First-principles data

crystal & space group & functional & remark & result \\
\hline
PbFCl-type LaSF & - & PET-OMat-S+D3(BJ) (machine-learned potential) & - & conventional cell volume (6 atoms) 112.2 Å³ \\
Zn2OS & I-42d & HSE06 hybrid DFT & - & conventional cell volume (16 atoms) 247.2 Å³ \\
cubic MgBe15S16 & #217 & r2SCAN meta-GGA & - & conventional cell volume (64 atoms) 954.2 Å³; volume per atom 14.91 Å³ \\
trigonal GeSbI2 & #156 & r²SCAN+rVV10 & - & conventional cell volume (16 atoms) 563.0 Å³ \\
Co2NiAl & I4/mmm & DFT (PBEsol) & - & conventional cell volume (Z = 2) 87.51 Å³ \\
tetragonal Pd3PtAg2Ga2 & #107 & r2SCAN meta-GGA & - & conventional cell volume (Z = 2) 243.9 Å³ \\
Ba2AgLiTe2F2 & P-4m2 & DFT (PBEsol) & - & conventional cell volume 192.3 Å³; number of atoms in the cell 8 \\
MoSSe & Cm & GFN1-xTB (tight binding) & doubtful: it relaxed to a cell whose proportions differ from the given one's by over 8% & conventional cell volume 226.1 Å³; number of formula units Z 4 \\